Task: estimate the r2SCAN meta-GGA result for NiPdCuAl (I-4m2, No. 119).
Answer: electric field gradient V<sub>zz</sub> at Al -0.65 ×10²¹ V/m², η of the EFG at Al 0.00, absolute value of eQV_zz/h at the aluminum nucleus 2.31 MHz and Al NQR frequency ν<sub>NQR</sub> (highest line) 0.694 MHz

Q: What does r2SCAN meta-GGA give for CsAgCdO<sub>2</sub> (Cmme, No. 67)?
A: The electric field gradient V<sub>zz</sub> at Cs is 7.66 ×10²¹ V/m², the η of the EFG at Cs is 0.30, the absolute value of eQV_zz/h at the cesium nucleus is 0.635 MHz, the Cs NQR frequency ν<sub>NQR</sub> (highest line) is 0.135 MHz, the electric field gradient V<sub>zz</sub> at Ag is -22.6 ×10²¹ V/m² and the η of the EFG at Ag is 0.36.

Q: What does r2SCAN meta-GGA give for RbLu<sub>2</sub>CuSeS<sub>3</sub> (Cmcm, No. 63)?
A: The electric field gradient V<sub>zz</sub> at Rb is -2.03 ×10²¹ V/m², the η of the EFG at Rb is 0.33, the absolute value of eQV_zz/h at the rubidium nucleus is 6.55 MHz, the Rb NQR frequency ν<sub>NQR</sub> (highest line) is 3.33 MHz, the electric field gradient V<sub>zz</sub> at Lu is 3.97 ×10²¹ V/m² and the η of the EFG at Lu is 0.24.

Task: estimate the r2SCAN meta-GGA result for Ca3Ga2Sn2 (Immm).
Answer: electric field gradient V<sub>zz</sub> at Ga -3.85 ×10²¹ V/m², η of the EFG at Ga 0.17, absolute value of eQV_zz/h at the gallium nucleus 15.9 MHz, Ga NQR frequency ν<sub>NQR</sub> (highest line) 8.00 MHz, electric field gradient V<sub>zz</sub> at Sn -7.70 ×10²¹ V/m² and η of the EFG at Sn 0.58

Task: estimate the r2SCAN meta-GGA result for SmNiB<sub>4</sub> (I4/mmm, No. 139).
Answer: electric field gradient V<sub>zz</sub> at Ni -3.43 ×10²¹ V/m², η of the EFG at Ni 0.85, absolute value of eQV_zz/h at the nickel nucleus 13.4 MHz and Ni NQR frequency ν<sub>NQR</sub> (highest line) 7.48 MHz

Task: estimate the r2SCAN+U+rVV10 result for VOBr<sub>2</sub> (Immm, No. 71).
Answer: electric field gradient V<sub>zz</sub> at V -9.72 ×10²¹ V/m², η of the EFG at V 0.04, absolute value of eQV_zz/h at the vanadium nucleus 12.2 MHz, V NQR frequency ν<sub>NQR</sub> (highest line) 2.62 MHz, electric field gradient V<sub>zz</sub> at O -0.75 ×10²¹ V/m² and η of the EFG at O 0.07

Task: estimate the r2SCAN+rVV10 result for C10H12CuN6S2 (P21/c).
Answer: electric field gradient V<sub>zz</sub> at Cu -8.00 ×10²¹ V/m², η of the EFG at Cu 0.26, absolute value of eQV_zz/h at the copper nucleus 42.6 MHz, Cu NQR frequency ν<sub>NQR</sub> (highest line) 21.5 MHz, electric field gradient V<sub>zz</sub> at S 20.2 ×10²¹ V/m² and η of the EFG at S 0.04

Task: estimate the r2SCAN+U result for MnNb<sub>3</sub>O<sub>6</sub> (C2/m, No. 12).
Answer: electric field gradient V<sub>zz</sub> at Mn 6.16 ×10²¹ V/m², η of the EFG at Mn 0.06, absolute value of eQV_zz/h at the manganese nucleus 49.2 MHz and Mn NQR frequency ν<sub>NQR</sub> (highest line) 14.7 MHz

Task: estimate the r2SCAN meta-GGA result for Sc3RhAl3Ge2 (P-62m).
Answer: electric field gradient V<sub>zz</sub> at Sc 1.31 ×10²¹ V/m², η of the EFG at Sc 0.91, absolute value of eQV_zz/h at the scandium nucleus 6.97 MHz, Sc NQR frequency ν<sub>NQR</sub> (highest line) 1.36 MHz, electric field gradient V<sub>zz</sub> at Rh 1.58 ×10²¹ V/m² and η of the EFG at Rh 0.00

Task: estimate the r2SCAN meta-GGA result for PuGa3 (P63/mmc).
Answer: electric field gradient V<sub>zz</sub> at Ga -2.32 ×10²¹ V/m², η of the EFG at Ga 0.04, absolute value of eQV_zz/h at the gallium nucleus 9.59 MHz and Ga NQR frequency ν<sub>NQR</sub> (highest line) 4.80 MHz

Task: estimate the r2SCAN meta-GGA result for Ni4RhZn5 (P4/mmm).
Answer: electric field gradient V<sub>zz</sub> at Rh 2.06 ×10²¹ V/m² and η of the EFG at Rh 0.00

Q: What does r2SCAN+rVV10 give for Y6As2PTe3 (C2/m)?
A: The electric field gradient V<sub>zz</sub> at As is 0.85 ×10²¹ V/m², the η of the EFG at As is 0.57, the absolute value of eQV_zz/h at the arsenic nucleus is 6.39 MHz, the As NQR frequency ν<sub>NQR</sub> (highest line) is 3.36 MHz, the electric field gradient V<sub>zz</sub> at P is -0.38 ×10²¹ V/m² and the η of the EFG at P is 0.64.

Q: What does r2SCAN meta-GGA give for Mg<sub>3</sub>TiPt<sub>12</sub> (P4/mmm, No. 123)?
A: The electric field gradient V<sub>zz</sub> at Ti is -0.44 ×10²¹ V/m², the η of the EFG at Ti is 0.00, the absolute value of eQV_zz/h at the titanium nucleus is 2.61 MHz and the Ti NQR frequency ν<sub>NQR</sub> (highest line) is 0.559 MHz.

Q: What does r2SCAN meta-GGA give for Mg9In2Al (P4/mmm)?
A: The electric field gradient V<sub>zz</sub> at Al is -0.13 ×10²¹ V/m², the η of the EFG at Al is 0.00, the absolute value of eQV_zz/h at the aluminum nucleus is 0.471 MHz and the Al NQR frequency ν<sub>NQR</sub> (highest line) is 0.141 MHz.

Q: What does r2SCAN+rVV10 give for ReOF<sub>3</sub> (P4<sub>2</sub>/mnm, No. 136)?
A: The electric field gradient V<sub>zz</sub> at Re is -31.7 ×10²¹ V/m², the η of the EFG at Re is 0.31, the absolute value of eQV_zz/h at the rhenium nucleus is 1489 MHz, the Re NQR frequency ν<sub>NQR</sub> (highest line) is 438 MHz, the electric field gradient V<sub>zz</sub> at O is 1.91 ×10²¹ V/m² and the η of the EFG at O is 0.29.

Q: What does r2SCAN meta-GGA give for PbBiMnO<sub>6</sub> (P-31c, No. 163)?
A: The electric field gradient V<sub>zz</sub> at Mn is 0.47 ×10²¹ V/m², the η of the EFG at Mn is 0.25, the absolute value of eQV_zz/h at the manganese nucleus is 3.79 MHz, the Mn NQR frequency ν<sub>NQR</sub> (highest line) is 1.12 MHz, the electric field gradient V<sub>zz</sub> at O is -11.2 ×10²¹ V/m² and the η of the EFG at O is 0.25.

Q: What does r2SCAN meta-GGA give for LaScNi2Al4 (Amm2)?
A: The electric field gradient V<sub>zz</sub> at La is 7.81 ×10²¹ V/m², the η of the EFG at La is 0.20, the absolute value of eQV_zz/h at the lanthanum nucleus is 38.9 MHz, the La NQR frequency ν<sub>NQR</sub> (highest line) is 8.30 MHz, the electric field gradient V<sub>zz</sub> at Sc is -4.03 ×10²¹ V/m² and the η of the EFG at Sc is 0.51.

Q: What does r2SCAN meta-GGA give for Co<sub>2</sub>PdTe<sub>4</sub> (Fd-3m, No. 227)?
A: The electric field gradient V<sub>zz</sub> at Co is -0.96 ×10²¹ V/m², the η of the EFG at Co is 0.00, the absolute value of eQV_zz/h at the cobalt nucleus is 9.75 MHz, the Co NQR frequency ν<sub>NQR</sub> (highest line) is 2.09 MHz, the electric field gradient V<sub>zz</sub> at Pd is 0.00 ×10²¹ V/m² and the electric field gradient V<sub>zz</sub> at Te is 5.80 ×10²¹ V/m².

Task: estimate the r2SCAN+U result for MnCrNbO<sub>6</sub> (P4<sub>2</sub>nm, No. 102).
Answer: electric field gradient V<sub>zz</sub> at Mn -0.68 ×10²¹ V/m², η of the EFG at Mn 0.04, absolute value of eQV_zz/h at the manganese nucleus 5.45 MHz, Mn NQR frequency ν<sub>NQR</sub> (highest line) 1.63 MHz, electric field gradient V<sub>zz</sub> at Cr 0.77 ×10²¹ V/m² and η of the EFG at Cr 0.03

Q: What does r2SCAN meta-GGA give for SrZrF<sub>6</sub> (Fm-3m, No. 225)?
A: The electric field gradient V<sub>zz</sub> at Sr is 0.00 ×10²¹ V/m², the electric field gradient V<sub>zz</sub> at Zr is 0.00 ×10²¹ V/m², the electric field gradient V<sub>zz</sub> at F is 3.51 ×10²¹ V/m² and the η of the EFG at F is 0.00.

Q: What does r2SCAN meta-GGA give for LaYRhCu (Amm2, No. 38)?
A: The electric field gradient V<sub>zz</sub> at Rh is 6.04 ×10²¹ V/m², the η of the EFG at Rh is 0.66, the electric field gradient V<sub>zz</sub> at Cu is -4.52 ×10²¹ V/m², the η of the EFG at Cu is 0.03, the absolute value of eQV_zz/h at the copper nucleus is 24.0 MHz and the Cu NQR frequency ν<sub>NQR</sub> (highest line) is 12.0 MHz.

Q: What does r2SCAN meta-GGA give for Ca3Al3TaSi2O14 (P321)?
A: The electric field gradient V<sub>zz</sub> at Si is -2.65 ×10²¹ V/m² and the η of the EFG at Si is 0.00.

Task: estimate the r2SCAN meta-GGA result for ordered LaRh<sub>2</sub>As<sub>0.5</sub>P<sub>1.5</sub> (P-4m2, No. 115).
Answer: electric field gradient V<sub>zz</sub> at La 0.80 ×10²¹ V/m², η of the EFG at La 0.04, absolute value of eQV_zz/h at the lanthanum nucleus 3.96 MHz, La NQR frequency ν<sub>NQR</sub> (highest line) 0.849 MHz, electric field gradient V<sub>zz</sub> at As -10.3 ×10²¹ V/m² and η of the EFG at As 0.00

Task: estimate the r2SCAN meta-GGA result for NaCaIrH<sub>6</sub> (F-43m, No. 216).
Answer: electric field gradient V<sub>zz</sub> at Na 0.00 ×10²¹ V/m², electric field gradient V<sub>zz</sub> at Ca 0.00 ×10²¹ V/m², electric field gradient V<sub>zz</sub> at Ir 0.00 ×10²¹ V/m², electric field gradient V<sub>zz</sub> at H 1.17 ×10²¹ V/m², η of the EFG at H 0.13 and absolute value of eQV_zz/h at the hydrogen nucleus 0.081 MHz

Q: What does r2SCAN+U give for LaFe<sub>4</sub>Cm<sub>3</sub>O<sub>12</sub> (Pm, No. 6)?
A: The electric field gradient V<sub>zz</sub> at La is -11.5 ×10²¹ V/m², the η of the EFG at La is 0.34, the absolute value of eQV_zz/h at the lanthanum nucleus is 57.2 MHz and the La NQR frequency ν<sub>NQR</sub> (highest line) is 12.1 MHz.

Q: What does r2SCAN meta-GGA give for CrPd12Zn3 (P4/mmm)?
A: The electric field gradient V<sub>zz</sub> at Cr is 0.78 ×10²¹ V/m², the η of the EFG at Cr is 0.00, the absolute value of eQV_zz/h at the chromium nucleus is 2.84 MHz and the Cr NQR frequency ν<sub>NQR</sub> (highest line) is 1.42 MHz.

Task: estimate the r2SCAN meta-GGA result for In<sub>6</sub>MoO<sub>12</sub> (R-3, No. 148).
Answer: electric field gradient V<sub>zz</sub> at In -14.4 ×10²¹ V/m², η of the EFG at In 0.62, absolute value of eQV_zz/h at the indium nucleus 268 MHz, In NQR frequency ν<sub>NQR</sub> (highest line) 43.3 MHz, electric field gradient V<sub>zz</sub> at Mo 3.24 ×10²¹ V/m² and η of the EFG at Mo 0.00

Q: What does r2SCAN meta-GGA give for RbEu(SeO<sub>4</sub>)<sub>2</sub> (C2/m, No. 12)?
A: The electric field gradient V<sub>zz</sub> at Rb is -3.46 ×10²¹ V/m², the η of the EFG at Rb is 0.15, the absolute value of eQV_zz/h at the rubidium nucleus is 11.2 MHz, the Rb NQR frequency ν<sub>NQR</sub> (highest line) is 5.60 MHz, the electric field gradient V<sub>zz</sub> at Se is -5.60 ×10²¹ V/m² and the η of the EFG at Se is 0.27.

Q: What does r2SCAN+U give for CoRh<sub>2</sub>TeO<sub>8</sub> (Cmmm, No. 65)?
A: The electric field gradient V<sub>zz</sub> at Te is 2.35 ×10²¹ V/m² and the η of the EFG at Te is 0.56.

Task: estimate the r2SCAN meta-GGA result for YMg<sub>2</sub>ZrAu<sub>4</sub> (P4/mmm, No. 123).
Answer: electric field gradient V<sub>zz</sub> at Y -0.08 ×10²¹ V/m², η of the EFG at Y 0.00, electric field gradient V<sub>zz</sub> at Zr -0.23 ×10²¹ V/m², η of the EFG at Zr 0.00, absolute value of eQV_zz/h at the zirconium nucleus 0.993 MHz and Zr NQR frequency ν<sub>NQR</sub> (highest line) 0.298 MHz

Task: estimate the r2SCAN meta-GGA result for LaRh2P (Cmcm).
Answer: electric field gradient V<sub>zz</sub> at La -4.52 ×10²¹ V/m², η of the EFG at La 0.51, absolute value of eQV_zz/h at the lanthanum nucleus 22.5 MHz, La NQR frequency ν<sub>NQR</sub> (highest line) 4.69 MHz, electric field gradient V<sub>zz</sub> at P -2.94 ×10²¹ V/m² and η of the EFG at P 0.08

Q: What does r2SCAN+rVV10 give for ScTi<sub>4</sub>Te<sub>8</sub> (R-3m, No. 166)?
A: The electric field gradient V<sub>zz</sub> at Sc is 0.72 ×10²¹ V/m², the η of the EFG at Sc is 0.00, the absolute value of eQV_zz/h at the scandium nucleus is 3.84 MHz and the Sc NQR frequency ν<sub>NQR</sub> (highest line) is 0.824 MHz.